First-principles data

1. Hf24ZrSi7O64 in P-42m: DFT-r2SCAN cell volume V 1020 Å³, number of atoms in the cell 96, volume per atom 10.62 Å³